Simulation summary

According to r2SCAN+rVV10, C5H12CuIN2S [P-1] has a hole mass (at 9° from a) of 2.1 m_e and a hole mass (at 9° from b) of 7.0 m_e.
At the r2SCAN+U level, CaMg30CrO32 [P4/mmm, tetragonal] shows a hole mass (along c) of 12 m_e.
According to r2SCAN+rVV10, C10H11CoNO8 [P21, monoclinic] has a hole mass (along a) of 6.2 m_e.
According to r2SCAN+rVV10, NaCmTe2 [R-3m, rhombohedral] has a hole mass (in the ab plane) of 0.48 m_e and a hole mass (along c) of 2.1 m_e.